Computed values

Ge2SbTe4 (space group C2/m), interstitial N; r²SCAN+rVV10; volume that one added N atom takes up: 14.5 Å³; change of the cell's net moment with one N atom added: 0.00 μB